Simulation summary

1. ordered CuS0.25Se0.25Te0.5 [P3m1]: PBEsol+DMFT electronic specific heat coefficient C_el/T 3.130 mJ/(mol K²)
2. ScMn2Al4 [I4/mmm]: PBEsol+DMFT electronic specific heat coefficient C_el/T 39.137 mJ/(mol K²)
3. LaCr2P2 [I4/mmm]: PBEsol+DMFT electronic specific heat coefficient C_el/T 32.405 mJ/(mol K²)
4. WRh2 [Cmcm]: PBEsol+DMFT electronic specific heat coefficient C_el/T 6.240 mJ/(mol K²)
5. Ba2CuS3 [Immm]: PBEsol+DMFT electronic specific heat coefficient C_el/T 1.602 mJ/(mol K²)
6. MoSn2S6 [P-31m]: PBEsol+DMFT electronic specific heat coefficient C_el/T 6.903 mJ/(mol K²)
7. Sr3RuO6 [C2/m], -1% uniaxial strain along [100]: PBEsol+DMFT electronic specific heat coefficient C_el/T 61.90 mJ/(mol K²)
8. V2Co4PtGeSi4 [I4mm]: PBEsol+DMFT electronic specific heat coefficient C_el/T 50.62 mJ/(mol K²)
9. ThCr2Si2-type SmCo2Si2: PBEsol+DMFT electronic specific heat coefficient C_el/T 7.495 mJ/(mol K²)
10. V4CrS4 [I4/m]: PBEsol+DMFT electronic specific heat coefficient C_el/T 15.732 mJ/(mol K²)
11. Ti2BrCl3I2 [Pm]: PBEsol+DMFT (remark: doubtful: the cells may differ in a second way, such as a distortion that only some of them made, so their differences needn't come from the stated change) electronic specific heat coefficient C_el/T 38.248 mJ/(mol K²)
12. Hf2ZrNi [P4/mmm], (110) surface, 4.5 Å film: PBEsol+DMFT electronic specific heat coefficient C_el/T 13.176 mJ/(mol K²)
13. Cu3Ni3Sn2 [Pm], +1.2% (010) biaxial strain: PBEsol+DMFT electronic specific heat coefficient C_el/T 11.624 mJ/(mol K²)
14. Co3CuAl2 [P3m1]: PBEsol+DMFT electronic specific heat coefficient C_el/T 42.570 mJ/(mol K²)
15. ReVS3Te [P3m1]: PBEsol+DMFT electronic specific heat coefficient C_el/T 27.288 mJ/(mol K²)
16. (110)-oriented IrNiO4 surface [I41md], 6.6 Å thick layer: PBEsol+DMFT electronic specific heat coefficient C_el/T 11.796 mJ/(mol K²)
17. HfFeIrIn [F-43m], +1.2% (110) biaxial strain: PBEsol+DMFT electronic specific heat coefficient C_el/T 3.104 mJ/(mol K²)
18. La2RhCuB2N2 [P-4m2]: PBEsol+DMFT electronic specific heat coefficient C_el/T 7.208 mJ/(mol K²)
19. Pt5Ni4 [C2/m]: PBEsol+DMFT electronic specific heat coefficient C_el/T 64.188 mJ/(mol K²)
20. ordered ZnMo0.5W0.5S4 [P2]: PBEsol+DMFT electronic specific heat coefficient C_el/T 0.768 mJ/(mol K²)
21. TiVPb2S8 [P-3m1], on the lattice of TiVSn2S8: PBEsol+DMFT electronic specific heat coefficient C_el/T 44.41 mJ/(mol K²)
22. Sc4Co2Sn5 [C2/m], on the lattice of Y4Co2Sn5: PBEsol+DMFT electronic specific heat coefficient C_el/T 24.93 mJ/(mol K²)
23. (100)-oriented Ti2ZnSn surface [I4/mmm], 4.0 Å thick layer: PBEsol+DMFT electronic specific heat coefficient C_el/T 55.60 mJ/(mol K²)
24. Ti2HfVGe2 [P-4m2]: PBEsol+DMFT electronic specific heat coefficient C_el/T 15.834 mJ/(mol K²)
25. Sc3ZrNi2 [P4/mmm]: PBEsol+DMFT electronic specific heat coefficient C_el/T 17.178 mJ/(mol K²)
26. AgRu [R-3m]: PBEsol+DMFT electronic specific heat coefficient C_el/T 8.514 mJ/(mol K²)
27. Sc3CoAu2 [P4/mmm]: PBEsol+DMFT electronic specific heat coefficient C_el/T 12.168 mJ/(mol K²)
28. Cr2Pt3Cu [P4/mmm]: PBEsol+DMFT electronic specific heat coefficient C_el/T 36.990 mJ/(mol K²)
29. FeAlSn [I4mm], +0.75% biaxial strain in the (001) plane: PBEsol+DMFT electronic specific heat coefficient C_el/T 33.93 mJ/(mol K²)
30. (100)-oriented SmRuGe surface [P4/nmm], 6.4 Å thick layer: PBEsol+DMFT electronic specific heat coefficient C_el/T 7.305 mJ/(mol K²)
31. spinel CuRh2S4: PBEsol+DMFT electronic specific heat coefficient C_el/T 15.491 mJ/(mol K²)
32. NiAu8In5 [Amm2]: PBEsol+DMFT electronic specific heat coefficient C_el/T 13.65 mJ/(mol K²)